First-principles data

PBE gives LiCo3B2 (space group P6/mmm) a total magnetic moment per atom of 0.05 μB/atom. r2SCAN+rVV10 predicts that BaSrSnO4 (space group I4mm) has a total magnetic moment per atom of 0.00 μB/atom. HSE06 gives NaLiLu2O4 (space group Cccm) a total magnetic moment per atom of 0.00 μB/atom. r2SCAN gives Tl4Ca2O3 (space group P-3m1) a total magnetic moment per atom of 0.00 μB/atom.